{"formula": "La-Pt-Ga compound La3PtGa3", "sg": "C2/m, #12", "xc": "DFT-r2SCAN", "remark": "metallic, and in good metals electrons carry most of the heat", "Pugh ratio (K/G)": 3.98, "longitudinal speed of sound [km s⁻¹]": 3.25, "transverse elastic wave velocity vt [km s⁻¹]": 1.41, "average sound speed v_avg [km s⁻¹]": 1.59, "Debye temperature [K]": 161, "minimum lattice contribution to the thermal conductivity [W/(m·K)]": 0.39}
{"formula": "calcium cobalt oxide Ca3Co2O7", "sg": "Cmc2_1, #36", "xc": "r²SCAN+U", "Pugh ratio (K/G)": 2.28, "longitudinal speed of sound [km s⁻¹]": 7.30, "transverse elastic wave velocity vt [km s⁻¹]": 3.84, "average sound speed v_avg [km s⁻¹]": 4.30, "Debye temperature [K]": 578, "minimum lattice contribution to the thermal conductivity [W/(m·K)]": 1.7}